Crystal  Space group  System  Functional  Result
CaRhPdSn2  P4/nmm  -  r²SCAN  palladium electric field gradient (V$_{zz}$) -4.05 ×10²¹ V/m²; (V$_{xx}$ − V$_{yy}$)/V$_{zz}$ at the Pd site 0.00; magnitude of e²qQ/h at the Pd site 64.7 MHz; highest zero-field quadrupole resonance frequency of the Pd nuclei 19.4 MHz
MoWGe4  Cmmm  at 3 GPa  HSE06  lowest q = 0 optical phonon frequency ν$_{opt}$ (minus sign if imaginary) 137.6 1/cm